Within DFT-r2SCAN, HfCoNiSi2 (space group I-4m2) is found to have a unit cell volume of 133.3 Å³ and a number of atoms in the cell of 10.
Within DFT-PBEsol, triclinic ordered Ag₂SnSe₀.₅S₁.₅Te (space group P1, triclinic) is found to have a unit cell volume (12 atoms) of 321.6 Å³.
Within DFT-r2SCAN, CaPdGa2Pb (space group I4mm) is found to have a unit cell volume of 220.8 Å³ and a number of formula units Z of 2.
tetragonal Sc₄BSb₂ (space group I4/mmm, tetragonal) was studied in PET-OMAD-S (machine-learned potential), where its unit cell volume equals 297.7 Å³ and its number of formula units Z equals 2.